Computed values

At the DFT (r2SCAN) level, intermetallic Sr<sub>3</sub>AuSn<sub>3</sub> [C2/m, no. 12] shows a Fermi-level density of states of 0.28 per eV per atom.

According to DFT (r2SCAN), the calcium chromium nitride Ca<sub>3</sub>CrN<sub>3</sub> [P6<sub>3</sub>/m, no. 176] has a Fermi-level density of states of 0.28 per eV per atom.

According to DFT (r2SCAN), intermetallic Sr<sub>6</sub>Pd<sub>2</sub>Pt [Pnnm, no. 58] has a Fermi-level density of states of 0.40 per eV per atom.

According to DFT (r2SCAN), intermetallic Mg<sub>4</sub>RhPtIn<sub>2</sub> [P-6m2, no. 187] has a Fermi-level density of states of 0.47 per eV per atom.